Simulation summary

crystal & symmetry & functional & remark & result \\
\hline
orthorhombic calcium zirconium trioxide & Pnma & DFT-r2SCAN & - & total magnetic moment 0.00 μB per formula unit \\
Ag$_2$Ba$_2$Se$_3$ & R-3m & r2SCAN+rVV10 & - & net magnetic moment 0.00 μB per formula unit \\
AgAuO$_2$Pt & P2/m & DFT-r2SCAN & the magnetic order is undecided & total magnetic moment 0.14 μB per formula unit \\
Cu$_2$SSe$_2$Sn & Cc & r2SCAN+rVV10 & - & magnetic moment 0.00 μB/formula unit \\
TlCl$_3$ (thallic chloride) & Fdd2 & DFT-r2SCAN & - & net moment per formula unit 0.00 μB \\
L12 NiPt$_3$ & Pm-3m & DFT-PBE & other calculations of this phase find no net moment & net magnetic moment 1.17 μB per formula unit \\
O$_7$P$_2$Ru & P2$_1$ & r2SCAN+rVV10 & - & net moment per formula unit 0.00 μB \\
AsCeS & P4/nmm & DFT-r2SCAN & doubtful: the cells may be in different spin or electronic states, so their differences needn't come from the stated change; other calculations of this phase find no net moment & net moment per formula unit 0.70 μB \\
Li8TiO6 & R-3 & DFT-r2SCAN & - & net moment 0.00 μB/formula unit \\
Cr$_3$KO$_9$Si$_2$ & Cmcm & PBE+U & - & magnetic moment 0.00 μB per formula unit \\
Co$_3$Ni$_2$Pt$_3$ & Immm & DFT-r2SCAN & - & net magnetic moment 8.76 μB/formula unit \\
F$_3$NaV & R-3c & r2SCAN+U+rVV10 & - & magnetic moment 0.00 μB per formula unit \\
CsCuThTe3 & Cmcm & r2SCAN+rVV10 & - & magnetic moment 0.00 μB per formula unit \\
AgNi$_8$ & I4/mmm & DFT-PBEsol & another spin order may be lower & magnetic moment per formula unit 4.64 μB \\
Br$_5$LaTeTh & Pm & rev-vdW-DF2 & - & total spin moment per formula unit 0.00 μB \\
Na$_2$O$_3$Pt$_2$ & P4$_1$2$_1$2 & DFT-r2SCAN & - & net moment per formula unit 0.00 μB \\
N$_2$OZr$_2$ & C2/m & DFT-HSE06 & - & net magnetic moment 0.00 μB/formula unit \\
Al$_2$K$_{12}$O$_5$ & F-43m & DFT-r2SCAN & the magnetic order is undecided & total magnetic moment 0.02 μB/formula unit \\
CoGa$_6$O & P-4 & DFT-r2SCAN & - & total spin moment 0.00 μB/formula unit \\
Rb$_2$S (dirubidium sulfide) & P6$_3$/mmc & HSE06+D3 & - & net moment m per formula unit 0.00 μB \\
PdNi4 & C2/m & DFT-r2SCAN & another spin order may be lower & magnetic moment 3.33 μB per formula unit \\
LiCa3OsO6 & R-3c & revPBE & in its own antiferromagnetic order & magnetic moment 0.00 μB/formula unit \\
EuSe$_2$ (europium diselenide) & I4/mcm & BEEF-vdW & - & net moment 7.00 μB/formula unit \\
Co$_3$Ir$_4$ & P6$_3$/m & DFT-r2SCAN & - & total magnetic moment 6.58 μB/formula unit \\
HHgS$_2$Ta & P-6m2 & r2SCAN+rVV10 & - & total spin moment 0.00 μB/formula unit \\
Cr$_2$F$_{12}$Rb$_4$Sc & I4$_1$md & r2SCAN+U & - & magnetic moment 0.00 μB per formula unit \\
AuS$_2$Sc & R-3m & DFT-r2SCAN & - & magnetic moment per formula unit 0.00 μB \\
CdIMnP & P3m1 & DFT-PBE & another spin order may be lower & net magnetic moment 3.96 μB per formula unit \\
CrSe$_4$Te & P2/c & r2SCAN+rVV10 & the magnetic order is undecided & total magnetic moment per formula unit 0.00 μB \\
Pb$_2$Rh & I4/mcm & DFT-r2SCAN & - & total spin moment 0.00 μB/formula unit \\
CrMo$_3$N$_4$ & C2/m & DFT-PBEsol & - & net magnetic moment 0.00 μB/formula unit \\
1T-hafnium(IV) selenide & - & optB88-vdW & - & magnetic moment 0.00 μB/formula unit \\